Simulation summary

trigonal AuCoCu (P3m1, #156) / GGA-PBE / cell volume 41.90 Å³ / number of atoms in the cell 3 / volume per atom 13.97 Å³
triclinic Ag₂AlGaSe₆Zn₂ (P1, #1) / r²SCAN / cell volume 289.2 Å³ / number of formula units Z 1
orthorhombic F₄Ge₃P₄Zn₃ (Imm2, #44) / SevenNet-0 (machine-learned potential) (remark: doubtful: it relaxed to a cell whose proportions differ from the given one's by over 8%) / cell volume (28 atoms) 519.4 Å³
tetragonal Cr₂NaO₈Tl (I4̄, #82) / r²SCAN / cell volume (Z = 2) 283.4 Å³ / volume per atom 11.81 Å³
monoclinic lead phosphate (Cm, #8) / r²SCAN+rVV10 / cell volume (26 atoms) 347.6 Å³
monoclinic HfO₄Pt (C2/m, #12) / rev-vdW-DF2 / cell volume (Z = 2) 146.0 Å³
triclinic C₁₄H₄O₁₂ (P1̄, #2) / rVV10 / cell volume 303.1 Å³ / number of atoms in the cell 30
rhombohedral CaLa₂O₆Zr (R3̄, #148) / r²SCAN / cell volume (hexagonal axes, 30 atoms) 446.1 Å³
monoclinic As₃Ca (C2/m, #12) / GGA-PBEsol / cell volume (Z = 4) 354.4 Å³ / volume per atom 22.15 Å³
fluorite-type cobalt disilicide / GGA-PBEsol / cell volume (12 atoms) 149.9 Å³
monoclinic Ca₅O₆Zn (P2/m, #10) / r²SCAN / cell volume (12 atoms) 158.1 Å³
GaSCl (P3m1) / r²SCAN+rVV10 / cell volume 69.96 Å³ / number of formula units Z 1